[r2SCAN] AgSH (#40): volume of the conventional unit cell = 213.8 Å³, number of atoms in the cell = 12
[PBEsol] Au3Cu (#139): cell volume V (Z = 4) = 251.5 Å³
[PBEsol] trirutile Li2TiF6: conventional cell volume (18 atoms) = 191.4 Å³
[r2SCAN+rVV10] Cd11Zn4ZrTe16 (I-42m): conventional cell volume = 2117 Å³, number of atoms in the cell = 64
[MACE-MPA-0 (machine-learned potential)] HfTiN2 (#187): unit-cell volume = 42.46 Å³, number of formula units Z = 1
[PBE] Na2Bi2S3O (Imm2): cell volume = 356.9 Å³, number of atoms in the cell = 16, volume per atom = 22.31 Å³
[MACE-MPA-0 (machine-learned potential)] K2SnO2 (Immm): unit cell volume = 219.8 Å³, number of formula units Z = 2, volume per atom = 21.98 Å³
[r2SCAN+D4] Yb (#225): unit cell volume = 138.7 Å³, number of atoms in the cell = 4
[HSE06+D3] D8m Cr5Si3: cell volume V = 408.6 Å³, number of formula units Z = 4
[r2SCAN] LiAm2O3 (#71): unit cell volume (12 atoms) = 160.7 Å³
[PBEsol] YSc2GaC (#123): cell volume V = 95.11 Å³, number of formula units Z = 1
[r2SCAN] Ga4As2O9 (#118): unit cell volume = 720.6 Å³, number of formula units Z = 4